Calculated properties

Calculations on NiAl with Ag on 1 of 10 Ni sites with r²SCAN yield a volume change on forming from the elements of -10.4 %, a heat of formation of -0.589 eV/atom and an energy above competing phases of 0.047 eV/atom. With r²SCAN, we obtain for In8Ag3La3 (space group Immm) an energy above hull of 1 meV/atom, a cohesive energy of 3.32 eV/atom, a states at Fermi level of 0.22 per eV per atom, an unenhanced Sommerfeld coefficient of 7.3 mJ/(mol K²) and a density of 7.86 g/cm³. Calculations on Al4Li4SiGe3 (space group P-43m) with PET-OMAD-S (machine-learned potential) yield a mean linear thermal expansion coefficient at 300 K of 13.42 10⁻⁶/K, a mean Grüneisen parameter at 300 K of 1.154, a heat capacity at constant pressure at 300 K of 265.0 J/(mol K) and an entropy at 298.15 K of 289.2 J/(mol K). Calculations on Ti2Si2MoC5 (space group P3m1) with PBEsol+DMFT yield an electronic heat capacity coefficient γ of 6.83 mJ/(mol K²). With PBEsol+DMFT, we obtain for the (010) surface of TiTaW2 (space group Imm2) (4.5 Å film) an electronic heat capacity coefficient γ of 13.892 mJ/(mol K²). Calculations on Cu3Sn with Bi on 1 of 10 Sn sites with r²SCAN yield a volume change on forming from the elements of -9.56 %, a heat of formation of 0.0221 eV/atom and an energy above competing phases of 0.0454 eV/atom. Calculations on Bi2Sr5Te2S6 (space group P-3m1) with r²SCAN+rVV10 yield a vibrational entropy (50 K) of 78 J/(mol K), a vibrational entropy (100 K) of 218 J/(mol K), a vibrational entropy (200 K) of 429 J/(mol K), a vibrational entropy (298 K) of 568 J/(mol K), a vibrational entropy (600 K) of 825 J/(mol K) and a vibrational entropy (1000 K) of 1014 J/(mol K). Calculations on Au5Cu6Sb (space group Immm) with r²SCAN yield an energy above hull of 50 meV/atom, a cohesive energy of 3.59 eV/atom, a states at Fermi level of 0.29 per eV per atom, an unenhanced Sommerfeld coefficient of 8.2 mJ/(mol K²), a density of 13.7 g/cm³ and a formation energy with spin-orbit coupling of -0.008 eV/atom. Calculations on LaCoSi3 (space group Fmm2) with PBEsol+DMFT yield an electronic heat capacity coefficient γ of 4.545 mJ/(mol K²). With r²SCAN, we obtain for BaPtIrO6 (space group P312) a vibrational entropy (50 K) of 23.4 J/(mol K), a vibrational entropy (100 K) of 62.1 J/(mol K), a vibrational entropy (200 K) of 133.2 J/(mol K), a vibrational entropy (298 K) of 194.4 J/(mol K), a vibrational entropy (600 K) of 328.5 J/(mol K) and a vibrational entropy (1000 K) of 438.3 J/(mol K). Calculations on ScZrNiZn (space group F-43m) with r²SCAN yield an energy above hull of 108 meV/atom, a cohesive energy of 4.28 eV/atom, a states at Fermi level of 0.84 per eV per atom, an unenhanced Sommerfeld coefficient of 7.92 mJ/(mol K²) and a density of 6.28 g/cm³. With r²SCAN, we obtain for IrRhCrW (space group Pmmm) an energy above hull of 65 meV/atom, a cohesive energy of 6.18 eV/atom, a states at Fermi level of 0.46 per eV per atom, an unenhanced Sommerfeld coefficient of 4.40 mJ/(mol K²), a density of 15.76 g/cm³ and a formation energy with spin-orbit coupling of -0.169 eV/atom. Calculations on Ti2GeO (space group R-3m) with PBEsol+DMFT yield an electronic heat capacity coefficient γ of 8.472 mJ/(mol K²). Calculations on Sc5NCl8 (space group C2/m) with r²SCAN yield an energy above hull of 1 meV/atom, a cohesive energy of 4.76 eV/atom, a states at Fermi level of 0.28 per eV per atom, an unenhanced Sommerfeld coefficient of 9.2 mJ/(mol K²) and a density of 3.00 g/cm³. Calculations on CuRuY3 (space group Pmmn) with r²SCAN yield an energy above hull of 78 meV/atom, a cohesive energy of 4.73 eV/atom, a states at Fermi level of 0.89 per eV per atom, an unenhanced Sommerfeld coefficient of 10.45 mJ/(mol K²) and a density of 6.05 g/cm³. With PBEsol+DMFT, we obtain for VTi2SiC4 (space group P3m1) an electronic heat capacity coefficient γ of 11.992 mJ/(mol K²). Calculations on NaTaN2 (space group I-42d) with r²SCAN, harmonic yield a ratio of the lowest phonon gap's upper edge to its lower (1 if there is no gap) by r2SCAN of 1.12, a zero-point energy by r2SCAN of 65.7 meV per atom and a vibrational entropy at 298 K by r2SCAN of 90.4 J/(mol K). Calculations on NiAuS2 (space group P2/c) with PBEsol+DMFT yield an electronic heat capacity coefficient γ of 7.832 mJ/(mol K²). Calculations on Bi12SiO20 (space group I23) with r²SCAN yield a vibrational entropy (50 K) of 139 J/(mol K), a vibrational entropy (100 K) of 343 J/(mol K), a vibrational entropy (200 K) of 676 J/(mol K), a vibrational entropy (298 K) of 927 J/(mol K), a vibrational entropy (600 K) of 1442 J/(mol K) and a vibrational entropy (1000 K) of 1848 J/(mol K). Calculations on ZnSrOSe (space group P6_3mc) with r²SCAN yield an isochoric heat capacity (50 K) of 29.2 J/(mol K), an isochoric heat capacity (100 K) of 58.4 J/(mol K), an isochoric heat capacity (200 K) of 81.6 J/(mol K), an isochoric heat capacity (298 K) of 90.0 J/(mol K), an isochoric heat capacity (600 K) of 97.2 J/(mol K) and an isochoric heat capacity (1000 K) of 98.8 J/(mol K). With r²SCAN, we obtain for MoNb3 (space group P4/mmm) an energy above hull of 25 meV/atom, a cohesive energy of 6.28 eV/atom, a states at Fermi level of 1.16 per eV per atom, an unenhanced Sommerfeld coefficient of 10.96 mJ/(mol K²) and a density of 9.00 g/cm³. Experiment gives Nb0.75Mo0.25 (alloy, bcc, Im-3m) a Sommerfeld coefficient of 4.52 mJ/(mol K²). With r²SCAN, we obtain for AlAgY4 (space group P4/mmm) an energy above hull of 36 meV/atom, a cohesive energy of 4.07 eV/atom, a states at Fermi level of 0.63 per eV per atom, an unenhanced Sommerfeld coefficient of 8.88 mJ/(mol K²) and a density of 5.03 g/cm³. With PET-OMAD-S (machine-learned potential), we obtain for tetragonal ZrO2 an entropy at 298.15 K of 55.53 J/(mol K). In the lab, ZrO2 (phase not stated) shows a standard entropy of 12 cal/(mol K) (298 K). With r²SCAN, we obtain for AgCaO2 (space group Cmmm) an energy above hull of 20 meV/atom, a cohesive energy of 4.37 eV/atom, a states at Fermi level of 0.20 per eV per atom, an unenhanced Sommerfeld coefficient of 1.84 mJ/(mol K²) and a density of 5.66 g/cm³.